Computed values

When a neutral tin vacancy (V_Sn) in Ag₂SnTeS₂ (Imm2) (in the tin-rich limit) is calculated with r2SCAN+rVV10, the change in net magnetisation is 0.0 μB.
We ran r2SCAN+U on a neutral oxygen vacancy (V_O) in strontium nickel molybdate (I4/m) (8h site at (0.22, 0.29, 0), O-rich conditions) and found that its change in net magnetisation is 0.0 μB.
We ran DFT-r2SCAN on a neutral manganese vacancy (V_Mn) in Zr₄MnBi₂ (I4/mcm) (in the manganese-rich limit) and found that its change in net magnetisation is 7.3 μB.